compound	symmetry	functional	unscreened plasma energy of free electrons [eV]	least unscreened plasma energy over polarisations [eV]	lowest plasmon [eV]	plasmonic quality −ε1/ε2 at 633 nm	sunlight absorbed by an opaque piece [%]	daylight through a 10 nm film [%]
Au1 Ge3 La2 Pd4	P-4m2	DFT-r2SCAN	4.34	3.28	12.45	0.21	41	35